Computed values

Within DFT (PBEsol), MgCu2SnSe4 (P-42m) is found to have a conventional cell volume of 188.7 Å³ and a number of atoms in the cell of 8. HfSi (hafnium monosilicide) (Cmcm, No. 63) was studied in DFT (r2SCAN), where its cell volume (Z = 4) equals 135.0 Å³. Within PET-OMat-S (machine-learned potential), HfRhPtAl (I-4m2) is found to have a cell volume V (Z = 2) of 128.3 Å³ and a volume per atom of 16.04 Å³. In2GaP3 (Imm2) was studied in MACE-MPA-0 (machine-learned potential), where its unit cell volume equals 296.8 Å³, its number of atoms in the cell equals 12 and its volume per atom equals 24.74 Å³. In2B (Pnnm, No. 58) was studied in PET-MAD-S 1.6 (machine-learned potential), where its conventional cell volume equals 116.3 Å³ and its number of formula units Z equals 2. Within hybrid DFT (HSE06), ZnScRbBr6 (P312, No. 149) is found to have a cell volume V (9 atoms) of 317.5 Å³. Within DFT (r2SCAN), Ni4ScDy (F-43m, No. 216) is found to have a cell volume of 338.4 Å³, a number of formula units Z of 4 and a volume per atom of 14.10 Å³. Within optB86b-vdW, In2Hg3Se6 (Cm, No. 8) is found to have a cell volume V of 643.7 Å³ and a number of atoms in the cell of 22. diamond cubic elemental tin was studied in GFN1-xTB (tight binding), where its cell volume (8 atoms) equals 275.5 Å³ and its volume per atom equals 34.44 Å³. Zr2SSe3 (P3m1) was studied in PBE+D3(BJ), where its cell volume V equals 141.9 Å³ and its number of formula units Z equals 1. Within PET-MAD-S 1.6 (machine-learned potential), NbWSi4 (P21/m) is found to have a cell volume of 166.7 Å³ and a number of atoms in the cell of 12. FeSc2 (I4/mcm, No. 140) was studied in DFT (PBEsol), where its volume of the unit cell equals 213.6 Å³ and its number of formula units Z equals 4. Within DFT (r2SCAN), PbPtPd2 (P4/mmm, No. 123) is found to have a unit cell volume of 67.80 Å³, a number of atoms in the cell of 4 and a volume per atom of 16.95 Å³. TiFeZn (P3m1) was studied in DFT (r2SCAN), where its unit cell volume equals 168.5 Å³ and its number of formula units Z equals 4. Within DFT (r2SCAN), Os3MnLi (C2/m, No. 12) is found to have a conventional cell volume (Z = 8) of 582.0 Å³. MoFeLaBaO6 (Amm2, No. 38) was studied in r2SCAN+U, where its unit cell volume equals 518.8 Å³ and its number of atoms in the cell equals 40.